{"compound": "thallium iron chromium oxide (TlFeCr2O8)", "space_group": "#12", "method": "r²SCAN", "volume of the unit cell (Z = 2) [Å³]": 371.3}
{"compound": "barium gold silver germanide (BaAuAgGe2)", "space_group": "#119", "method": "GGA-PBEsol", "volume of the conventional unit cell (Z = 2) [Å³]": 220.7}
{"compound": "WPt4Al3", "space_group": "P4/mmm", "method": "optB88-vdW", "unit cell volume (Z = 1) [Å³]": 119.4}
{"compound": "Mn-Mo-Ga compound MnMo3Ga4", "space_group": "#123", "method": "GGA-PBEsol", "remark": "not the ground state", "unit cell volume [Å³]": 115.8, "number of formula units Z": 1}
{"compound": "Sn5MgO6", "space_group": "Pm", "method": "PBE+D3(BJ)", "unit cell volume (12 atoms) [Å³]": 209.5}
{"compound": "VN2S6", "space_group": "#146", "method": "HSE06+D3(BJ)", "conventional cell volume (hexagonal axes, Z = 3) [Å³]": 441.0, "volume per atom [Å³]": 16.34}
{"compound": "Hf4SnC2Se", "space_group": "#187", "method": "PET-OMat-S (machine-learned potential)", "volume of the unit cell (8 atoms) [Å³]": 134.4, "volume per atom [Å³]": 16.79}
{"compound": "copper indium manganese selenide (CuIn4MnSe8)", "space_group": "#160", "method": "r²SCAN", "unit-cell volume (hexagonal axes, Z = 3) [Å³]": 1038}
{"compound": "AgZn3SbO6", "space_group": "#167", "method": "GGA-PBE", "unit-cell volume (hexagonal axes) [Å³]": 876.7, "number of atoms in the cell": 66, "volume per atom [Å³]": 13.28}
{"compound": "TaNb4C5", "space_group": "P-6m2", "method": "GGA-PBEsol", "unit cell volume [Å³]": 113.4, "number of formula units Z": 1, "volume per atom [Å³]": 11.34}
{"compound": "ordered Hf0.125Zr0.125Ti0.75O2", "space_group": "#47", "method": "MACE-MPA-0 (machine-learned potential)", "unit cell volume (24 atoms) [Å³]": 270.1, "volume per atom [Å³]": 11.25}
{"compound": "La2PSb", "space_group": "R-3m", "method": "PET-MAD-S 1.6 (machine-learned potential)", "volume of the conventional unit cell (hexagonal axes) [Å³]": 372.2, "number of formula units Z": 3}
{"compound": "rubidium copper mercury sulfide (RbCuHgS2)", "space_group": "#119", "method": "r²SCAN+rVV10", "cell volume [Å³]": 228.1, "number of atoms in the cell": 10}
{"compound": "In4AlPSb4", "space_group": "I-4m2", "method": "PET-OMAD-S (machine-learned potential)", "cell volume V [Å³]": 629.0, "number of atoms in the cell": 20, "volume per atom [Å³]": 31.45}
{"compound": "Ru-Hf-Ga compound Ru2HfGa", "space_group": "#225", "method": "r²SCAN", "cell volume (16 atoms) [Å³]": 242.4}
{"compound": "Sr2CmTaO6", "space_group": "#4", "method": "r²SCAN", "cell volume V [Å³]": 293.2, "number of atoms in the cell": 20}
{"compound": "Mg2CdZn3O6", "space_group": "Cm", "method": "r²SCAN+D3(BJ)-ATM", "unit cell volume [Å³]": 296.4, "number of atoms in the cell": 24}
{"compound": "Hf2Pb", "space_group": "I4/mcm", "method": "GGA-PBEsol", "unit cell volume (Z = 4) [Å³]": 270.2}
{"compound": "xenotime-type LuPO4", "method": "r²SCAN+D4", "conventional cell volume (Z = 4) [Å³]": 273.1}
{"compound": "platinum tantalum niobium telluride (PtTaNbTe6)", "space_group": "#8", "method": "r²SCAN+rVV10", "unit cell volume [Å³]": 492.9, "number of formula units Z": 2}
{"compound": "lanthanum nickel zinc antimonide (La2NiZnSb4)", "space_group": "#115", "method": "GGA-PBEsol", "volume of the unit cell (Z = 1) [Å³]": 192.4}
{"compound": "ordered PtS1.5Te0.5", "space_group": "#156", "method": "HSE06+D3(BJ)", "remark": "doubtful: it relaxed to a cell whose proportions differ from the given one's by over 8%", "unit-cell volume (6 atoms) [Å³]": 108.8, "volume per atom [Å³]": 18.13}
{"compound": "Y-Co-Ni compound Y3Co7Ni2", "space_group": "#166", "method": "SevenNet-0 (machine-learned potential)", "volume of the conventional unit cell (hexagonal axes) [Å³]": 522.3, "number of atoms in the cell": 36}
{"compound": "La-Ni-Cu compound LaNiCu2", "space_group": "#2", "method": "r²SCAN", "cell volume V [Å³]": 136.3, "number of formula units Z": 2}
{"compound": "rock salt ZrC", "method": "PBE+D3", "unit cell volume [Å³]": 102.1, "number of formula units Z": 4}
{"compound": "zinc indium tin phosphide (ZnIn2SnP4)", "space_group": "#82", "method": "r²SCAN", "unit-cell volume [Å³]": 386.2, "number of atoms in the cell": 16}
{"compound": "indium oxide (InO)", "space_group": "#139", "method": "r²SCAN", "unit cell volume [Å³]": 146.4, "number of formula units Z": 4}
{"compound": "ZrN", "space_group": "F-43m", "method": "GGA-PBEsol", "unit cell volume [Å³]": 119.6, "number of atoms in the cell": 8}
{"compound": "Ca-Rh-Ni compound Ca2Rh3Ni", "space_group": "#166", "method": "r²SCAN+rVV10", "cell volume V (hexagonal axes, Z = 3) [Å³]": 300.8, "volume per atom [Å³]": 16.71}
{"compound": "CuAl3P2Se2", "space_group": "#115", "method": "GGA-PBEsol", "unit-cell volume (Z = 1) [Å³]": 166.9, "volume per atom [Å³]": 20.86}
{"compound": "sodium barium lanthanum bromide (NaBaLaBr6)", "space_group": "#143", "method": "MACE-MPA-0 (machine-learned potential)", "cell volume (9 atoms) [Å³]": 281.9, "volume per atom [Å³]": 31.32}
{"compound": "Fe-Co-Sn compound FeCo3Sn8", "space_group": "#89", "method": "BEEF-vdW", "cell volume V [Å³]": 226.1, "number of atoms in the cell": 12, "volume per atom [Å³]": 18.84}